Calculated properties

## Cl2 Hf1 (P2<sub>1</sub>/m)
r2SCAN+rVV10 shifted to the HSE06 gap results
static refractive index n(0): 2.94
high-frequency dielectric constant: 8.67
zero-frequency electronic birefringence Δn(0): 1.642
589 nm birefringence: 0.710
absorption threshold for vertical transitions at α = 1 μm⁻¹: 1.48 eV
calculated offset of the absorption onset above the band gap: 0.16 eV

## D03 Ta<sub>3</sub>W
r2SCAN results
optical absorption per unit volume of a small spherical particle in water between 400 and 700 nm: 15 μm²/μm³
optical absorption per unit volume of a small spherical particle in water between 700 and 1350 nm: 6.1 μm²/μm³

## Cl5 Cr1 K1 Mn1 (C2/c)
r2SCAN+U+rVV10 results
magnetic moment per atom: 0.12 μB/atom

## As1 Pd6 Sn1 Sr2 (R-3m)
r2SCAN results
average volume per atom: 22.3 A^3/atom

## MgNbRu2 (P4/mmm), (100) surface, ending in half a plane of Ru over MgNb
r2SCAN results
scalar surface stress ½ Tr f (positive if tensile): 0.6 N/m

## (111) half-Heusler MgCuSb surface, outermost layer half a plane of Mg, subsurface Cu
r2SCAN results
E<sub>vac</sub> − E<sub>F</sub>: 3.02 eV

## ScGeSbO6 (P42nm), F on O's site, site 4c at 0.21 0.21 0.83, in the growth that favours it most
r2SCAN with HSE06 band edges results
formation energy at the VBM for charge state +1: -1.82 eV
formation energy at the VBM for charge state -1: 4.93 eV

## Ga1 Hf1 Ir1 Ni1 (I-4m2)
r2SCAN results
unscreened Drude plasma energy: 2.25 eV
smallest principal value of unscreened ħω_p: 1.88 eV
lowest plasmon energy: 17.50 eV
percentage of solar radiation absorbed by an opaque slab: 45 %
T<sub>vis</sub> of a 10 nm film: 16 %
hyperbolic spectral bandwidth Δ(ħω): 0.00 eV

## Al3 Pu1 (Pm-3m)
HSEsol results
magnetic moment per atom: 0.00 μB/atom

## Sc4GeTe3 (Cmmm)
r2SCAN results
formation enthalpy: -1.27 eV per atom

## Al2 Ca3 P4 (C2/c), holes
r2SCAN with spin–orbit coupling results
Seebeck coefficient S at T = 600 K and doping concentration 1e+18 cm⁻³: 504 μV K⁻¹
Seebeck coefficient S at T = 600 K and doping concentration 1e+19 cm⁻³: 309 μV K⁻¹
Seebeck coefficient S at T = 600 K and doping concentration 1e+20 cm⁻³: 137 μV K⁻¹
Seebeck coefficient S at T = 600 K and doping concentration 1e+21 cm⁻³: 46 μV K⁻¹

## Cr5 Si1 (Cmmm)
r2SCAN results
largest local moment: 2.26 μ_B
J<sub>s</sub>: 0.00 T
absolute spin polarisation at the Fermi level: 0.00 %
FM stabilisation energy against the most favourable competing order: -115 meV per magnetic atom

## (2-1-14) Cu1 Ga1 P2 S1 Si1 surface (P3<sub>1</sub>)
r2SCAN+rVV10 results
surface energy: 1.03 J/m²

## Al3 Ca2 Pd1 (P6<sub>3</sub>/mmc)
r2SCAN results
principal EFG component V<sub>zz</sub> at the Ca site: 1.01 ×10²¹ V/m²
asymmetry parameter of the electric field gradient at Ca: 0.00
magnitude of the Ca quadrupole coupling constant: 0.991 MHz
highest zero-field quadrupole resonance frequency of the Ca nuclei: 0.212 MHz
principal EFG component V<sub>zz</sub> at the Pd site: -0.73 ×10²¹ V/m²
asymmetry parameter of the electric field gradient at Pd: 0.00

## Ga2 Ni3 Te2 (R-3m)
r2SCAN results
Ni 3d orbital occupancy per atom: 8.9
band center ε_3d − E<sub>F</sub> of occupied Ni states: -1.83 eV
Ga 4s orbital occupancy per atom: 1.6
band center ε_4s − E<sub>F</sub> of occupied Ga states: -5.51 eV
Ga 4p orbital occupancy per atom: 1.8
Te 5s orbital occupancy per atom: 1.8

## barium sulfide (100) [Fm-3m]/germanium monosulfide (100) [Pnma] junction
r2SCAN+rVV10 results
work per unit area to separate the interface into two free surfaces: 0.555 J/m²
shortest distance across the interface: 2.59 angstrom
interface dipole: -1.24 eV

## O7 P2 Pd1 (P2<sub>1</sub>/c), at 600 K
r2SCAN results
third-order force as a percentage of the second-order force for classical thermal displacements: 19
four-phonon share of heat-carrying phonon scattering in per cent: 27
off-diagonal contribution to lattice thermal conductivity in percent: 22

## Ca1 Fe1 O12 P3 Ti1 (R3c)
r2SCAN+U results
C11: 222 GPa
C12: 97.6 GPa
C13: 91.8 GPa
C33: 209 GPa
C44: 57.5 GPa
C14: -3.9 GPa

## Fe3 Ga2 Ni3 (Pmmm)
r2SCAN results
modulus of rigidity (G): 74.5 GPa
modulus of elasticity in tension: 196 GPa
lateral contraction ratio ν: 0.32
density: 8.52 g/cm3
bulk modulus of elasticity: 178 GPa
A^U: 1.7

## Hf3 O8 Si1 (P-43m)
PBEsol results
softest optical mode frequency at q = 0 (negative if unstable): 89.77 1/cm
mean clamped-ion dielectric constant: 4.805
n<sub>∞</sub> (orientational average): 2.192
optical anisotropy Δn (n<sub>e</sub> − n<sub>o</sub>): 0.000

## LiGaSi2O6 (C2/c)
r2SCAN results
electron polaron coupling constant α: 2.12
electron polaron binding energy: 171 meV
polaron-renormalized electron effective mass: 0.69 m_e
hole Fröhlich coupling constant: 6.56
⟨ħω_LO⟩: 78 meV

## (0001) Gd1 H3 surface (P6<sub>3</sub>/mmc), outermost layer H, subsurface GdH
r2SCAN results
surface energy: 0.60 J/m²

## In8 Mg2 Ni1 (P4/mmm)
r2SCAN results
partial DOS of Ni 3d states at E<sub>F</sub> per eV and Ni atom: 0.52
partial DOS of In 5s states at E<sub>F</sub> per eV and In atom: 0.12
partial DOS of In 5p states at E<sub>F</sub> per eV and In atom: 0.31

## C3 Gd2 Mo2 (C2/m)
r2SCAN results
band center ε_2p − E<sub>F</sub> of occupied C states: -3.37 eV

## barium on top of boron arsenide (001)
r2SCAN with HSE06 band edges results
remark: this method failed a lab check: a barrier's change between two contacts on one III–V crystal; this method failed a lab check: a barrier's change between two nitrides or other such compounds on Si or Ge
electron injection barrier: 1.42 eV
hole injection barrier: 0.34 eV

## Ba2Ag3In4Sn (P-4m2)
r2SCAN results
Ba 5p orbital occupancy per atom: 6.0
band center ε_5p − E<sub>F</sub> of occupied Ba states: -13.86 eV
Ag 4d orbital occupancy per atom: 9.8
band center ε_4d − E<sub>F</sub> of occupied Ag states: -4.94 eV
In 5s orbital occupancy per atom: 1.4
band center ε_5s − E<sub>F</sub> of occupied In states: -5.32 eV

## Rb2SrSn2S4 (C2/m), +2% biaxial strain in the (001) plane, other dimensions held
GW (G0W0@HSE06) results
calculated band-gap energy: 2.00 eV

## Cs1 O3 Rb1 Ti1 (C2/c)
r2SCAN results
magnitude of the Rb quadrupole coupling constant: 21.8 MHz
highest zero-field quadrupole resonance frequency of the Rb nuclei: 11.6 MHz
principal EFG component V<sub>zz</sub> at the Ti site: 3.21 ×10²¹ V/m²
asymmetry parameter of the electric field gradient at Ti: 0.21
magnitude of the Ti quadrupole coupling constant: 19.2 MHz
highest zero-field quadrupole resonance frequency of the Ti nuclei: 4.09 MHz

## Br8 Cd1 Cs3 Rb3 (R-3m)
HSE06 results
calculated smallest direct gap: 4.60 eV
calculated E<sub>g</sub> (with SOC): 4.44 eV
calculated direct gap E<sub>g</sub>,dir with spin-orbit coupling included: 4.53 eV

## S1 Sb1 Sn4 Te2 (P2/m)
r2SCAN+rVV10 results
band center ε_5p − E<sub>F</sub> of occupied Sb states: -3.04 eV
Te 5s orbital occupancy per atom: 1.8
band center ε_5s − E<sub>F</sub> of occupied Te states: -11.47 eV
Te 5p orbital occupancy per atom: 4.3
band center ε_5p − E<sub>F</sub> of occupied Te states: -3.01 eV
S 3p orbital occupancy per atom: 4.6

## Cd3 Mg2 S4 Te1 (I-4m2)
r2SCAN with spin–orbit coupling results
undoped conductivity σ divided by scattering time τ at 900 K: 0.0023 ×10¹⁸ per Ω m s

## Ca3 F1 Sb2 (Pnma)
r2SCAN+rVV10 results
formation enthalpy: -1.92 eV per atom